Calculated properties

Q: What does DFT (LDA) give for tetragonal NiCo6In [No. 123] (remark: another spin order may be lower)?
A: The net magnetisation is 8.96 μB per formula unit.

Task: estimate the DFT (r2SCAN) result for pyrochlore Lu2Mn2O7.
Answer: net moment 6.00 μB/formula unit

Q: What does DFT (r2SCAN) give for trigonal Rb3C6F2 [No. 164]?
A: The magnetic moment is 0.00 μB/formula unit.

Q: What does DFT (PBEsol) give for cubic MnMg [No. 221] (remark: not the ground state)?
A: The magnetic moment per formula unit is 3.26 μB.